{"formula": "MgY2ScC", "sg": "P4/mmm", "xc": "PET-MAD-S 1.6 (machine-learned potential)", "lowest optical phonon at the zone centre (negative if imaginary) [cm⁻¹]": 130.6}
{"formula": "HfNi2Si2", "sg": "I4/mmm", "case": "external pressure of 10 GPa", "xc": "HSE06 hybrid DFT", "lowest optical phonon at the zone centre (negative if imaginary) [cm⁻¹]": 158.4}
{"formula": "MgPt2Zn3", "sg": "P6/mmm", "xc": "DFT (PBEsol)", "lowest optical phonon at the zone centre (negative if imaginary) [cm⁻¹]": 33.18}
{"formula": "HfGe2", "sg": "Fddd", "case": "keeping the TiGe2 lattice", "xc": "PET-OMat-S (machine-learned potential)", "lowest optical phonon at the zone centre (negative if imaginary) [cm⁻¹]": 113.1}
{"formula": "BaCa2Zn", "sg": "P4/mmm", "xc": "MACE-MPA-0 (machine-learned potential)", "lowest optical phonon at the zone centre (negative if imaginary) [cm⁻¹]": 47.59}
{"formula": "In4PSb3", "sg": "P3m1", "xc": "DFT (PBEsol)", "lowest optical phonon at the zone centre (negative if imaginary) [cm⁻¹]": 26.92}
{"formula": "Sr2Ag2CoO2Se2", "sg": "I4/mmm", "xc": "MACE-MPA-0 (machine-learned potential)", "lowest optical phonon at the zone centre (negative if imaginary) [cm⁻¹]": 44.87}
{"formula": "LaNi2As2", "sg": "I4/mmm", "case": "+1.5% biaxial strain in the (001) plane, other dimensions held", "xc": "HSE06 hybrid DFT", "lowest optical phonon at the zone centre (negative if imaginary) [cm⁻¹]": 27.52}